| formula | space group | case | theory | remark | result |
|---|---|---|---|---|---|
| β-HgS | - | -0.5% uniaxial strain along [001] | PBEsol+D3 | - | strain energy 0.007 meV atom⁻¹; uniaxial stress σ (positive in tension) -0.006 GPa |
| In2Cu2Hf2Se5S | #6 | -1.5% uniaxial strain along [100] | DFT (PBEsol) | - | strain energy 0.661 meV atom⁻¹; uniaxial stress σ (positive in tension) -0.534 GPa |
| CdI2-type HfSe2 | - | +3.6% shear strain between [1-100] and [11-20] | r2SCAN+rVV10 | - | strain energy 5.233 meV atom⁻¹; shear stress σ_s 1.843 GPa |
| In5AlP4Sb2 | #156 | -0.75% uniaxial strain along [1-100] | GAM | - | strain energy 0.242 meV atom⁻¹; uniaxial stress σ (positive in tension) -0.441 GPa |
| MgAg2GeSe4 | #82 | -0.8% uniaxial strain along [100] | DFT-LDA | - | strain energy 0.157 meV atom⁻¹; uniaxial stress σ (positive in tension) -0.258 GPa |
| Pb4SSe2Te | #123 | -1% biaxial strain in the (001) plane | PET-MAD-S 1.6 (machine-learned potential) | - | strain energy 2.346 meV atom⁻¹; average in-plane stress (σ_xx + σ_yy)/2 (tensile > 0) -1.273 GPa |
| PbGe3Si14C2 | #6 | -1% biaxial strain in the (100) plane | N12 | - | strain energy 2.739 meV atom⁻¹; average in-plane stress (σ_xx + σ_yy)/2 (tensile > 0) -2.075 GPa |
| Y7Ni2TeSe | #44 | +1% uniaxial strain along [001] | DFT (r2SCAN) | - | strain energy 0.570 meV atom⁻¹; uniaxial stress σ (positive in tension) 0.670 GPa |
| α-PbO2-type GeO2 | - | -1.5% biaxial strain in the (001) plane | LAK | - | strain energy 7.394 meV atom⁻¹; average in-plane stress (σ_xx + σ_yy)/2 (tensile > 0) -7.590 GPa |
| argyrodite Li6PO5Br | - | +1.5% biaxial strain in the (001) plane | SevenNet-0 (machine-learned potential) | - | strain energy 1.586 meV atom⁻¹; average in-plane stress (σ_xx + σ_yy)/2 (tensile > 0) 1.459 GPa |
| SrLaAg2Ga2 | #164 | +2.4% uniaxial strain along [11-20], other dimensions held | DFT (r2SCAN) | doubtful: the k-mesh, or the interpolation on it, may be too coarse | strain energy 3.679 meV atom⁻¹; uniaxial stress σ (positive in tension) 1.842 GPa |
| In2NP | #156 | +1.5% biaxial strain in the (0001) plane | vdW-DF3-opt2 | - | strain energy 3.507 meV atom⁻¹; average in-plane stress (σ_xx + σ_yy)/2 (tensile > 0) 1.830 GPa |
| Y2TeSe | R3m | -1.5% uniaxial strain along [11-20] | PET-OMat-S (machine-learned potential) | - | strain energy 1.136 meV atom⁻¹; uniaxial stress σ (positive in tension) -0.894 GPa |
| ilmenite-type MgGeO3 | R-3 | -1% uniaxial strain along [1-100] | optPBE-vdW | - | strain energy 0.990 meV atom⁻¹; uniaxial stress σ (positive in tension) -2.806 GPa |
| Cu2HgSnTe4 | #121 | -1.2% uniaxial strain along [001] | DFT (PBEsol) | - | strain energy 0.434 meV atom⁻¹; uniaxial stress σ (positive in tension) -0.381 GPa |
| GaAs | #136 | +1.2% biaxial strain in the (001) plane | DFT-LDA | - | strain energy 2.745 meV atom⁻¹; average in-plane stress (σ_xx + σ_yy)/2 (tensile > 0) 1.541 GPa |